First-principles data

InSe in R3m | PBE+D3(BJ) | volume of the unit cell (hexagonal axes) 348.3 Å³ | number of formula units Z 6
Hf2W2C3 in C2/m | PBEsol | cell volume 174.0 Å³ | number of formula units Z 2
BaSrAuP in F-43m | PET-MAD-S 1.6 (machine-learned potential) | volume of the unit cell 455.6 Å³ | number of formula units Z 4 | volume per atom 28.47 Å³
La$_{5}$ScO$_{9}$ in #146 | PBE | cell volume V (hexagonal axes, Z = 3) 730.6 Å³
MoRe$_{3}$ in #187 | PBE | unit-cell volume 60.91 Å³ | number of atoms in the cell 4
Pb4SSeTe2 in R3m | BLYP | cell volume (hexagonal axes) 820.3 Å³ | number of formula units Z 3
AlTaO4 in P-4m2 | PW91 | unit cell volume 60.52 Å³ | number of formula units Z 1
CoPt$_{3}$Ni$_{4}$ in #5 | PBEsol (remark: doubtful: it relaxed to a cell whose proportions differ from the given one's by over 8%) | unit cell volume 196.5 Å³ | number of atoms in the cell 16 | volume per atom 12.28 Å³
W3Pb in C2/m | r2SCAN | conventional cell volume (Z = 40) 3133 Å³
V2S3Te in Imm2 | PBE+D3(BJ) | unit-cell volume (24 atoms) 434.4 Å³
HfCuGeSi in #129 | PBEsol | cell volume V 123.4 Å³ | number of formula units Z 2 | volume per atom 15.42 Å³
Cd$_{3}$S$_{2}$Te in #164 | CHGNet 0.3.0 (machine-learned potential) | volume of the unit cell (12 atoms) 284.0 Å³
Rb4ZrTe4 in P42/nmc | r²SCAN+rVV10 | unit cell volume 819.0 Å³ | number of atoms in the cell 18 | volume per atom 45.50 Å³
RbTi$_{6}$N$_{8}$ in #11 | r2SCAN | cell volume (30 atoms) 372.9 Å³ | volume per atom 12.43 Å³
Li$_{3}$CoO$_{4}$ in #31 | r²SCAN+U | unit cell volume (16 atoms) 163.7 Å³
CaFe2O4-type SrIn$_{2}$O$_{4}$ | revPBE+D3 | unit cell volume 377.4 Å³ | number of formula units Z 4
V2Cr2Al5 in Immm | r2SCAN (remark: doubtful) | unit cell volume (Z = 2) 268.5 Å³
Ta3MoSi4 in Pm | PET-OMat-S (machine-learned potential) | volume of the conventional unit cell 121.2 Å³ | number of atoms in the cell 8
Cd3Mg4S6Se in R3m | PBEsol | cell volume V (hexagonal axes, Z = 3) 1006 Å³
Au6Ag5Ge in Immm | r2SCAN | unit cell volume 418.5 Å³ | number of formula units Z 2 | volume per atom 17.44 Å³
NbRh$_{3}$Ga$_{2}$ in #123 | r2SCAN | volume of the conventional unit cell 85.24 Å³ | number of formula units Z 1
La$_{2}$SnS$_{5}$ in #55 | r²SCAN+rVV10 | volume of the conventional unit cell (Z = 2) 359.5 Å³
elpasolite Cs$_{2}$LiLuCl$_{6}$ | PET-OMat-S+D3(BJ) (machine-learned potential) | volume of the conventional unit cell (40 atoms) 1107 Å³ | volume per atom 27.67 Å³
InAlSb$_{2}$ in #216 | PBEsol | volume of the conventional unit cell 2034 Å³ | number of formula units Z 16
BaPb2P2O8 in R3m | LDA | cell volume V (hexagonal axes, 39 atoms) 518.0 Å³ | volume per atom 13.28 Å³
Pb$_{3}$C$_{2}$Ge in #156 | PBEsol+SOC | unit-cell volume (Z = 2) 262.7 Å³
SrCaHf$_{2}$O$_{6}$ in #121 | PBEsol | cell volume V 261.1 Å³ | number of formula units Z 2
MnSb in #194 | SevenNet-0 (machine-learned potential) | cell volume 81.10 Å³ | number of formula units Z 2
SO$_{2}$ in #41 | r²SCAN+D3(BJ) (remark: doubtful) | unit-cell volume 202.5 Å³ | number of formula units Z 4 | volume per atom 16.87 Å³
K2Mn7Fe4O20(OH)2 in Cm | r²SCAN+U | unit-cell volume 756.3 Å³ | number of formula units Z 2
As$_{4}$Se$_{3}$Te$_{3}$ in #8 | HSE06+D3 | unit cell volume (20 atoms) 511.6 Å³
Na$_{2}$Co$_{5}$O$_{10}$ in #1 | r²SCAN+U | conventional cell volume 190.7 Å³ | number of formula units Z 1 | volume per atom 11.22 Å³